SnO(SeO4) (space group C2/c) by r2SCAN+rVV10 → quadrupole splitting of ¹¹⁹Sn 2.56 mm/s